Computed values

Q: What does r2SCAN+rVV10 give for rhombohedral Tl2PbPo2 (R-3m)?
A: The hole mass (in the ab plane) is 0.11 m_e and the hole mass (along c) is 0.83 m_e.

Task: estimate the r2SCAN+rVV10 result for Cd2SnS4 (I-4).
Answer: hole mass (in the ab plane) 0.87 m_e and hole mass (along c) 1.0 m_e